Simulation summary

1. hexagonal Ir2GaSn (space group P-6m2, #187): PET-OMAD-S (machine-learned potential) cell volume 70.68 Å³, number of formula units Z 1, volume per atom 17.67 Å³
2. orthorhombic BaSO4 (space group Pnma, #62): SevenNet-0+D3(BJ) (machine-learned potential) cell volume (24 atoms) 353.4 Å³
3. monoclinic Bi2IrO7 (space group C2/m, #12): r2SCAN+rVV10 cell volume 539.6 Å³, number of formula units Z 4
4. monoclinic Bi2AsS2 (space group C2/m, #12): PBEsol0 cell volume (20 atoms) 497.8 Å³
5. rock-salt HfC: DFT (PBEsol) (remark: doubtful) cell volume 97.66 Å³, number of formula units Z 4
6. C10H6Te2 (space group P-1): rVV10 (remark: doubtful: the cell isn't fully relaxed) cell volume 453.1 Å³, number of formula units Z 2, volume per atom 12.59 Å³
7. InAl5SbAs5 (space group P3m1): DFT (PBEsol) cell volume (12 atoms) 297.0 Å³
8. triclinic Pb2HfMoO6 (space group P-1, #2): r2SCAN+U cell volume (10 atoms) 135.3 Å³, volume per atom 13.53 Å³
9. cubic Pt3Bi2S2 (space group I2_13, #199): HSEsol cell volume (Z = 4) 587.4 Å³
10. trigonal CoNiCuSn2 (space group P3m1, #156): vdW-DF-cx cell volume (5 atoms) 78.88 Å³
11. cubic AlCu (space group Pm-3m, #221): DFT (PBEsol) cell volume (Z = 1) 25.96 Å³
12. trigonal Rb4TiPtCl12 (space group P-3m1, #164): DFT (PBEsol) cell volume 485.9 Å³, number of atoms in the cell 18
13. L12 Pt3Sn: PET-OMat-S (machine-learned potential) cell volume 66.89 Å³, number of formula units Z 1
14. orthorhombic AgAlTe2 (space group Amm2, #38): DFT (r2SCAN) cell volume (Z = 8) 997.0 Å³
15. orthorhombic Fe3Ni5 (space group Cmmm, #65): DFT (r2SCAN) cell volume 176.3 Å³, number of formula units Z 2
16. rhombohedral ordered Sn0.5Ge0.5Se (space group R-3m, #166): PET-OMAD-S (machine-learned potential) cell volume (hexagonal axes) 285.2 Å³, number of atoms in the cell 12
17. rhombohedral Zr3TiFe2Al6 (space group R3m, #160): DFT (PBEsol) cell volume (hexagonal axes) 575.2 Å³, number of atoms in the cell 36
18. monoclinic RuPtCu2Al8 (space group C2, #5): PET-OMat-S (machine-learned potential) (remark: doubtful: it relaxed to a cell whose proportions differ from the given one's by over 8%) cell volume 372.7 Å³, number of formula units Z 2
19. rhombohedral RbAsF6 (space group R-3m, #166): r2SCAN+rVV10 cell volume (hexagonal axes) 353.3 Å³, number of formula units Z 3
20. NdRuAsO (space group P4/nmm): mBEEF cell volume (8 atoms) 139.3 Å³, volume per atom 17.41 Å³
21. triclinic Cu2InGaTe2Se2 (space group P1, #1): DFT (r2SCAN) cell volume (8 atoms) 207.0 Å³
22. KAgTe (space group P63/mmc): DFT (PBEsol) cell volume (6 atoms) 185.4 Å³
23. AuInS2 (space group R-3m): DFT (r2SCAN) cell volume (hexagonal axes, 12 atoms) 286.2 Å³
24. tetragonal CSi3 (space group P-4m2, #115): DFT-LDA cell volume 57.37 Å³, number of atoms in the cell 4
25. tetragonal LiCo2Se2 (space group P-4m2, #115): DFT (r2SCAN) cell volume 93.40 Å³, number of atoms in the cell 5
26. monoclinic Na2CaHfO4 (space group P2/m, #10): DFT (r2SCAN) cell volume 102.3 Å³, number of atoms in the cell 8
27. monoclinic La(BF4)F2 (space group P2_1, #4): r2SCAN+rVV10 cell volume (16 atoms) 205.3 Å³, volume per atom 12.83 Å³
28. orthorhombic HfVAl (space group Imma, #74): DFT (r2SCAN) cell volume 208.8 Å³, number of atoms in the cell 12
29. monoclinic Cu2InGaO4 (space group P2/m, #10): DFT-LDA cell volume (8 atoms) 95.26 Å³
30. tetragonal Hf2NiIr5 (space group P4/mmm, #123): DFT (r2SCAN) cell volume (8 atoms) 119.4 Å³, volume per atom 14.93 Å³
31. orthorhombic La3N2Cl3 (space group Cmcm, #63): r2SCAN+rVV10 cell volume (Z = 4) 748.2 Å³
32. hexagonal Sc3Ru2PdIn3 (space group P-62m, #189): DFT (r2SCAN) cell volume 170.2 Å³, number of atoms in the cell 9